Simulation summary

With r2SCAN+U, we obtain for Fr5O6Pu (C2/m) a total magnetic moment of 1.00 μB/formula unit.
Calculations on Ba2FeMnO6 (P-3m1) with r2SCAN+U yield a net magnetic moment of 0.00 μB per formula unit.